When Co2Eu2O2SSe (P3m1, no. 156) is calculated with DFT-r2SCAN, the mean atomic volume is 18.0 A^3/atom.
When olivine-type Mn2SiS4 (Pnma) (at 300 K) is calculated with DFT-r2SCAN, the median mean free path of heat-carrying phonons is 35 nm, the median v_g of heat-carrying phonons is 2.9 km s⁻¹ and the median relaxation time of heat-carrying phonons is 10 ps.
We ran r2SCAN+rVV10 on Ce3K4MnSe8 (R-3m, no. 166) and found that its magnetization is 0.17 T and its spin polarization P at the Fermi energy is 100 %.
When Al2Pt3Ti (Pmmm, no. 47) is calculated with DFT-r2SCAN, the density of states at the Fermi level with spin-orbit coupling is 0.41 per eV per atom and the binding energy per atom relative to free atoms (SOC included) is 5.54 eV/atom.